Simulation summary

Mg3O4Zn (space group Pm-3m, no. 221) by PBE+D3(BJ) → conventional cell volume 77.16 Å³, number of atoms in the cell 8, volume per atom 9.646 Å³
Hf2Si4Ta3 (space group P41212, no. 92) by r²SCAN → unit cell volume 584.6 Å³, number of formula units Z 4
AlLa2Mg (space group Fm-3m, no. 225) by HSE06 → unit-cell volume 466.2 Å³, number of formula units Z 4, volume per atom 29.14 Å³
Pd2SrZn2 (space group I4/mmm, no. 139) by r²SCAN → volume of the unit cell 394.0 Å³, number of atoms in the cell 20
CdHgMgTe3 (space group P3m1, no. 156) by PET-OMAD-S (machine-learned potential) → unit cell volume 408.7 Å³, number of atoms in the cell 12, volume per atom 34.06 Å³
CuIn3Pd2 (space group P4/mmm, no. 123) by HSE06 → unit cell volume (Z = 1) 104.2 Å³, volume per atom 17.37 Å³
CoEuGe3 (space group I4mm, no. 107) by SevenNet-l3i5 (machine-learned potential) → conventional cell volume (Z = 2) 186.0 Å³, volume per atom 18.60 Å³
Ge2Pb7C3 (space group Cm) by PBEsol → conventional cell volume (Z = 2) 567.1 Å³
Ge3N4Y2 (space group Pma2, no. 28) by r²SCAN → volume of the unit cell 536.4 Å³, number of formula units Z 4
Mg3Nb3O11Ta3 (space group P3m1, no. 156) by r²SCAN → unit cell volume 236.4 Å³, number of formula units Z 1
Pb2ZrNbO6 (space group P4/mmm) by MACE-MPA-0 (machine-learned potential) → unit cell volume (10 atoms) 143.8 Å³
Fe4Co3Ni (space group Im-3m) by r²SCAN → cell volume 181.9 Å³, number of formula units Z 2
F3TlV (space group Pm-3m, no. 221) by PBEsol+U → volume of the unit cell 72.93 Å³, number of formula units Z 1
Ga2O4Pb (space group Cc, no. 9) by PBEsol → volume of the unit cell (28 atoms) 421.7 Å³
PTaO4 (space group Cmmm) by PBEsol → cell volume V 113.7 Å³, number of formula units Z 2
Na2PRbS4 (space group I-42m, no. 121) by r2SCAN+SOC → volume of the unit cell (16 atoms) 414.4 Å³
Ag3Sc2 (space group I4/mmm, no. 139) by HSE06 → conventional cell volume (10 atoms) 194.4 Å³, volume per atom 19.44 Å³
HLa3O5Sb (space group R3m, no. 160) by r2SCAN+rVV10 → unit cell volume (hexagonal axes, 60 atoms) 1034 Å³
europium trihydroxide (Eu(OH)3) (space group P-1, no. 2) by r2SCAN+rVV10 → unit-cell volume 126.7 Å³, number of atoms in the cell 14, volume per atom 9.050 Å³
trinickel boride (Ni3B) (space group Pnma, no. 62) by BLYP → unit cell volume 158.6 Å³, number of atoms in the cell 16
AgNbSe3 (space group Cmcm, no. 63) by PBEsol → cell volume V 409.3 Å³, number of atoms in the cell 20
BiCo2O6 (space group P-31m, no. 162) by PET-OMat-S (machine-learned potential) → volume of the unit cell (9 atoms) 98.15 Å³
CdHgMgTe4Zn (space group Cm, no. 8) by SevenNet-l3i5 (machine-learned potential) → unit-cell volume 550.9 Å³, number of formula units Z 2, volume per atom 34.43 Å³
CuIn2Ni2 (space group P3m1, no. 156) by SevenNet-0 (machine-learned potential) → cell volume (5 atoms) 80.59 Å³